Computed values

compound, symmetry, theory, "volume of the unit cell (hexagonal axes, 12 atoms) [Å³]"
KLaSe₂, R3̄m, r2SCAN+rVV10, 381.8